DFT results

orthorhombic barium silver indium telluride Ba2AgInTe5 (space group Cmc21) was studied in r2SCAN+rVV10, where its EFG V_zz (Ag) equals 10.3 ×10²¹ V/m², its η of the EFG at Ag equals 0.21, its EFG V_zz (In) equals -3.53 ×10²¹ V/m², its η of the EFG at In equals 0.67, its In quadrupolar coupling magnitude equals 65.9 MHz and its highest zero-field quadrupole resonance frequency of the In nuclei equals 10.6 MHz. CaRhAs (space group P-62m) was studied in DFT (r2SCAN), where its EFG V_zz (Ca) equals -0.88 ×10²¹ V/m², its η of the EFG at Ca equals 0.66, its Ca quadrupolar coupling magnitude equals 0.871 MHz, its highest zero-field quadrupole resonance frequency of the Ca nuclei equals 0.178 MHz, its EFG V_zz (Rh) equals -2.65 ×10²¹ V/m² and its η of the EFG at Rh equals 0.31. tetragonal La8CoRh5 intermetallic (space group I-4) was studied in DFT (r2SCAN), where its EFG V_zz (Co) equals -8.11 ×10²¹ V/m², its η of the EFG at Co equals 0.00, its Co quadrupolar coupling magnitude equals 82.3 MHz and its highest zero-field quadrupole resonance frequency of the Co nuclei equals 17.6 MHz. Within DFT (r2SCAN), rhombohedral AgZn2Al2 intermetallic (space group R-3m) is found to have an EFG V_zz (Al) of -0.35 ×10²¹ V/m², a η of the EFG at Al of 0.00, an Al quadrupolar coupling magnitude of 1.24 MHz and a highest zero-field quadrupole resonance frequency of the Al nuclei of 0.371 MHz. ScZr2Ni3Al3 (space group Amm2) was studied in DFT (r2SCAN), where its EFG V_zz (Sc) equals 1.20 ×10²¹ V/m², its η of the EFG at Sc equals 0.75, its Sc quadrupolar coupling magnitude equals 6.40 MHz, its highest zero-field quadrupole resonance frequency of the Sc nuclei equals 1.29 MHz, its EFG V_zz (Zr) equals 3.57 ×10²¹ V/m² and its η of the EFG at Zr equals 0.53. Within DFT (r2SCAN), cubic MgPtCu4 intermetallic (space group F-43m) is found to have an EFG V_zz (Mg) of 0.00 ×10²¹ V/m², an EFG V_zz (Pt) of 0.00 ×10²¹ V/m², an EFG V_zz (Cu) of -2.09 ×10²¹ V/m², a η of the EFG at Cu of 0.00, a Cu quadrupolar coupling magnitude of 11.1 MHz and a highest zero-field quadrupole resonance frequency of the Cu nuclei of 5.57 MHz. tetragonal Pa2MgIr2 intermetallic (space group P4/mbm) was studied in DFT (r2SCAN), where its EFG V_zz (Mg) equals 0.77 ×10²¹ V/m², its η of the EFG at Mg equals 0.00, its Mg quadrupolar coupling magnitude equals 3.69 MHz and its highest zero-field quadrupole resonance frequency of the Mg nuclei equals 1.11 MHz. triclinic C10H9AgF3N3O3S (space group P-1) was studied in r2SCAN+rVV10, where its EFG V_zz (Ag) equals 13.6 ×10²¹ V/m², its η of the EFG at Ag equals 0.51, its EFG V_zz (S) equals 2.50 ×10²¹ V/m², its η of the EFG at S equals 0.27, its S quadrupolar coupling magnitude equals 4.20 MHz and its highest zero-field quadrupole resonance frequency of the S nuclei equals 2.12 MHz.